First-principles data

K2SiP2 in Ibam, electrons by r²SCAN + SOC → highest power factor over relaxation time (with a coefficient of at least 100 microvolt per K, 600 K) 24 ×10¹⁰ W/(m K² s)
FeSi$_{4}$P$_{4}$ in P1, triclinic, valence-band holes by r²SCAN + SOC (remark: The undoped crystal's own electrons and holes change the coefficient by 10 μV/K or more up to 10¹⁸ per cm³ at 900 K, and the second set's often at heavier doping and lower temperature too. Those values hang on the gap, and on giving electrons and holes the same relaxation time. r2SCAN usually makes a gap too narrow. HSE06 gives these bands a gap of 1.76 eV) → highest power factor over relaxation time (300 K) 27 ×10¹⁰ W/(m K² s), highest power factor over relaxation time (600 K) 47 ×10¹⁰ W/(m K² s), highest power factor over relaxation time (900 K) 56 ×10¹⁰ W/(m K² s)
Ba$_{2}$Ca$_{2}$P$_{2}$O in I4/mmm, tetragonal, valence-band holes by HSE06 + SOC → highest power factor over relaxation time (300 K) 6.1 ×10¹⁰ W/(m K² s)
SrAg$_{2}$GeSe$_{4}$ in I222, orthorhombic, electrons in the conduction band by r²SCAN + SOC (remark: The undoped crystal's own electrons and holes change the coefficient by 10 μV/K or more up to 10¹⁹ per cm³ at 600 K and up to 10¹⁹ at 900 K, and the second set's often at heavier doping and lower temperature too. Those values hang on the gap, and on giving electrons and holes the same relaxation time. r2SCAN usually makes a gap too narrow. HSE06 gives these bands a gap of 0.73 eV) → highest power factor over relaxation time (300 K) 10 ×10¹⁰ W/(m K² s), highest power factor over relaxation time (600 K) 23 ×10¹⁰ W/(m K² s), highest power factor over relaxation time (900 K) 34 ×10¹⁰ W/(m K² s)